crystal; space group; method; constant-pressure heat capacity Cp at 300 K computed with the r2SCAN functional [J/(mol K)]
HoBO3; R-3c, rhombohedral; r2SCAN, quasi-harmonic to first order, at constant pressure, with the electrons' part, if any; 82.0
KLiTlFeF6; F-43m; r2SCAN, quasi-harmonic to first order, at constant pressure, with the electrons' part, if any; 239